{"formula": "CrBr3", "sg": "R-3", "xc": "GGA-PBE", "volume of the conventional unit cell (hexagonal axes, 24 atoms) [Å³]": 766.6}
{"formula": "iron monotelluride", "sg": "P6_3/mmc", "xc": "RPBE", "remark": "not the ground state", "unit cell volume (Z = 2) [Å³]": 85.12}
{"formula": "B2 AlRu", "xc": "GGA-PBE", "cell volume [Å³]": 27.11, "number of formula units Z": 1, "volume per atom [Å³]": 13.55}
{"formula": "LiZrPtGa", "sg": "F-43m", "xc": "BLYP", "unit cell volume (Z = 4) [Å³]": 267.4, "volume per atom [Å³]": 16.71}